We ran r2SCAN+rVV10 on a W_Mo center in VMoSe2Te2 (space group P3m1, No. 156) (on 1 of 4 sublattice sites) and found that its substitution energy is 0.54 eV.
When InAuSc (space group P63/mmc, No. 194) is calculated with r2SCAN, the quadrupole coupling size (In) is 66.6 MHz and the highest NQR line (In) is 11.1 MHz.
When Pt4RhRu4 (space group I4/mmm, No. 139) is calculated with r2SCAN, the plasma frequency is 5.07 eV, the rms Fermi velocity is 3.77 ×10⁵ m/s, the resistivity times mean free path is 7.81 ×10⁻¹⁶ Ω m², the lowest plasma frequency is 4.88 eV, the highest plasma frequency is 5.42 eV and the resistivity times mean free path along best axis is 6.71 ×10⁻¹⁶ Ω m².
We ran r2SCAN on SnVFe2 (space group Fm-3m, No. 225) and found that its cohesive energy is 4.25 eV per atom.
We ran r2SCAN on SnAgY (space group P-62m, No. 189) and found that its bulk modulus is 78 GPa.
When the (001) facet of HfMg2O4 (space group P4122, No. 91) is calculated with r2SCAN+rVV10, the surface semilocal ionisation energy is 6.42 eV and the surface semilocal electron affinity is 0.83 eV.
We ran r2SCAN on RhMgCa (space group Pnma, No. 62) and found that its resistivity times mean free path along worst axis is 23.7 ×10⁻¹⁶ Ω m².
We ran r2SCAN+rVV10 on Tl2K2P2S6 (space group C2/m, No. 12) and found that its electrons per atom (filled shells, K 3p) is 6.0, its band centre from the valence band top (filled shells, K 3p) is -13.22 eV, its electrons per atom (filled shells, Tl 6s) is 1.8, its band centre from the valence band top (filled shells, Tl 6s) is -4.13 eV, its electrons per atom (filled shells, Tl 6p) is 1.0 and its electrons per atom (filled shells, P 3p) is 2.9.
When the 119Sn Mössbauer resonance in SnMn7N2 (space group P4/mmm, No. 123) is calculated with r2SCAN, the isomer shift against CaSnO3 or SnO2 (Sn) is 1.78 mm/s, the quadrupole splitting (Sn) is -0.78 mm/s, the field gradient Vzz (Sn) is 9.42 ×10²¹ V/m² and the field gradient's asymmetry (Sn) is 0.00.
We ran WC on lonsdaleite-type tin (biaxially strained by -1.5% in the (0001) plane, cell otherwise fixed) and found that its lowest optical phonon at the zone centre (negative if imaginary) is 29.67 cm⁻¹.
We ran r2SCAN+rVV10 on InCuTi2 (space group P4/mmm, No. 123) and found that its volume is 16.6 Å³ per atom.
We ran r2SCAN with HSE06 band edges on S vacancy in Bi2MgS4 (space group C2/m) (site 4i at 0.17 0 0.68, in the growth that favours it most) (remark: further charges may be stable) and found that its formation energy with Fermi level at valence band top (charge +2) is -1.21 eV, its formation energy with Fermi level at valence band top (charge +1) is 0.24 eV and its formation energy with Fermi level at valence band top (charge 0) is 1.41 eV.
We ran HSE06+SOC on electron carriers in NiCaF6 (space group R-3, No. 148) (remark: The electrons are so heavy that they may hop rather than move in bands, which the calculation assumes) and found that its Seebeck coefficient at 900 K (doping 1e+18 per cm³) is -891 μV/K, its Seebeck coefficient at 900 K (doping 1e+19 per cm³) is -692 μV/K, its Seebeck coefficient at 900 K (doping 1e+20 per cm³) is -494 μV/K and its Seebeck coefficient at 900 K (doping 1e+21 per cm³) is -294 μV/K.
When electron carriers in scheelite-type neodymium arsenate is calculated with r2SCAN+SOC, the Seebeck coefficient at 600 K (doping 1e+18 per cm³) is -700 μV/K, the Seebeck coefficient at 600 K (doping 1e+19 per cm³) is -503 μV/K, the Seebeck coefficient at 600 K (doping 1e+20 per cm³) is -317 μV/K and the Seebeck coefficient at 600 K (doping 1e+21 per cm³) is -152 μV/K.
When ZrSc2K2Se6 (space group C2/m, No. 12) is calculated with r2SCAN+rVV10 shifted to the HSE06 gap, the theoretical onset above band gap is 0.71 eV, the onset of direct absorption at 10 per μm is 2.63 eV, the direct absorption at 589 nm is 0.00 per μm and the efficiency of an ideal solar cell 0.5 μm thick by direct absorption is 7.6 %.
We ran r2SCAN on Pt15PdMg4 (space group P4/mmm, No. 123) and found that its mean Bader basin volume (Mg) is 4.9 Å³, its mean Bader basin volume (Pd) is 13.6 Å³ and its mean Bader basin volume (Pt) is 18.0 Å³.
When SnNa2TeO6 (space group P21/c, No. 14) (temp. 600 K) is calculated with r2SCAN, the median free path (heat carriers) is 11 nm, the median speed (heat carriers) is 3.5 km/s and the median lifetime (heat carriers) is 3.0 ps.
We ran r2SCAN on Sn2InMg5 (space group Immm, No. 71) (remark: elastically unstable) and found that its elastic constant (C11) is 46.6 GPa, its elastic constant (C12) is 32.4 GPa, its elastic constant (C13) is 37.3 GPa, its elastic constant (C22) is 81.0 GPa, its elastic constant (C23) is 34.3 GPa and its elastic constant (C33) is 62.9 GPa.
When the (011) facet of C14H28CoN2O12 (space group P-1, No. 2) (top layer HO2, then H, from the bulk band edges) is calculated with r2SCAN+U+rVV10, the surface ionization energy is 6.16 eV.
We ran r2SCAN on Cu2Ir3RuB3 (space group Amm2, No. 38) and found that its volume is 11.2 Å³ per atom.
When CdZr2 (space group I4/mmm, No. 139) is calculated with r2SCAN, the bulk modulus is 85 GPa.
We ran HSE06 on U3PbRb2S8 (space group R3m, No. 160) and found that its theoretical least direct gap is 2.18 eV.
We ran HSE06 on MnLa2SbO7 (space group Imma, No. 74) and found that its theoretical band gap is 1.49 eV.
We ran r2SCAN shifted to the HSE06 gap on Tc2Gd5O12 (space group C2/m, No. 12) and found that its refractive index at long wavelengths is 2.52, its electronic permittivity is 6.37, its refractive index at 589 nm is 2.19, its birefringence at long wavelengths is 0.764, its birefringence at 589 nm is 0.376 and its onset of direct absorption at 1 per μm is 1.28 eV.